Computed values

Within r2SCAN, gold gallium bismuth antimonide (Au₄GaBi₂Sb) [P2/m, #10] is found to have a N_5p(EF) of Sb in states/(eV·Sb atom) of 0.61.

Within r2SCAN, barium gold gallium silicide (BaAu₂GaSi) [P4/nmm, #129] is found to have a N_5d(EF) of Ba in states/(eV·Ba atom) of 0.55, a N_5d(EF) of Au in states/(eV·Au atom) of 0.13, a N_4s(EF) of Ga in states/(eV·Ga atom) of 0.058, a N_4p(EF) of Ga in states/(eV·Ga atom) of 0.57 and a N_3p(EF) of Si in states/(eV·Si atom) of 0.61.